Calculated properties

r2SCAN+rVV10 predicts that Pd$_{3}$Te$_{4}$ [Fd$\bar{3}$m, No. 227] has a ΔE$_{hull}$ of 41 meV per atom, an E$_{coh}$ per atom of 3.66 eV per atom, a density of states at the Fermi energy of 0.60 per eV per atom, a Sommerfeld constant without mass enhancement of 9.94 mJ/(mol K²), a calculated density of 7.86 g/cm3 and a formation energy E$_{f}$ calculated with spin–orbit coupling (SOC) of -0.316 eV per atom.
r2SCAN gives La2AgSi3 [Fmmm] a ΔE$_{hull}$ of 0.0 meV per atom, an E$_{coh}$ per atom of 4.87 eV per atom, a density of states at the Fermi energy of 0.27 per eV per atom, a Sommerfeld constant without mass enhancement of 3.84 mJ/(mol K²) and a calculated density of 5.75 g/cm3.
r2SCAN gives Li$_{2}$CuUS$_{4}$ [P2/m, No. 10] a ΔE$_{hull}$ of 73 meV per atom, an E$_{coh}$ per atom of 4.33 eV per atom, a density of states at the Fermi energy of 0.33 per eV per atom, a Sommerfeld constant without mass enhancement of 6.16 mJ/(mol K²), a calculated density of 4.99 g/cm3 and a formation energy E$_{f}$ calculated with spin–orbit coupling (SOC) of -1.294 eV per atom.
r2SCAN+U gives Ac$_{3}$Cu$_{2}$CmO$_{8}$ [P4mm, No. 99] a ΔE$_{hull}$ of 36 meV per atom, a density of states at the Fermi energy of 0.20 per eV per atom, a Sommerfeld constant without mass enhancement of 0.57 ×10⁻⁴ k_B/K per atom, a calculated density of 9.28 g/cm3, a total moment μ$_{tot}$ of 0.00 μB per formula unit and a formation energy E$_{f}$ calculated with spin–orbit coupling (SOC) of -2.837 eV per atom.
Experimentally, YMn2Ge2 (I4/mmm) has a density of 6.63 g/cm³ (ThCr2Si2 type, powder, 293 K, from lattice constants, neutron diffraction). r2SCAN gives YMn2Ge2 [I4/mmm, No. 139] a ΔE$_{hull}$ of 0.0 meV per atom, an E$_{coh}$ per atom of 4.26 eV per atom, a density of states at the Fermi energy of 0.48 per eV per atom, a Sommerfeld constant without mass enhancement of 5.70 mJ/(mol K²) and a calculated density of 6.31 g/cm3.
r2SCAN+rVV10 predicts that Ag$_{3}$Cl$_{8}$ [C2/m, No. 12] has a ΔE$_{hull}$ of 45 meV per atom, an E$_{coh}$ per atom of 2.28 eV per atom, a density of states at the Fermi energy of 0.11 per eV per atom, a Sommerfeld constant without mass enhancement of 2.9 mJ/(mol K²) and a calculated density of 3.73 g/cm3.
r2SCAN predicts that HfNiCuAl [P6$_{3}$mc, No. 186] has a ΔE$_{hull}$ of 10 meV per atom, an E$_{coh}$ per atom of 5.14 eV per atom, a density of states at the Fermi energy of 0.60 per eV per atom, a Sommerfeld constant without mass enhancement of 5.64 mJ/(mol K²), a calculated density of 9.33 g/cm3 and a formation energy E$_{f}$ calculated with spin–orbit coupling (SOC) of -0.515 eV per atom.
r2SCAN predicts that Cr$_{3}$Al$_{8}$ [C2/m, No. 12] has a ΔE$_{hull}$ of 40 meV per atom, an E$_{coh}$ per atom of 3.73 eV per atom, a density of states at the Fermi energy of 0.37 per eV per atom, a Sommerfeld constant without mass enhancement of 9.5 mJ/(mol K²) and a calculated density of 3.79 g/cm3.